formula & space group & functional & result \\
\hline
calcium chloride hydroxide & #186 & optB86b-vdW & cell volume V 125.5 Å³; number of atoms in the cell 8 \\
silicon-III & - & PET-OMAD-S (machine-learned potential) & cell volume V (16 atoms) 287.4 Å³ \\
Ba2CdO3 & #71 & SCAN+rVV10 & cell volume V (12 atoms) 216.2 Å³ \\
Rh7Al & #225 & N12 & cell volume V 435.6 Å³; number of formula units Z 4 \\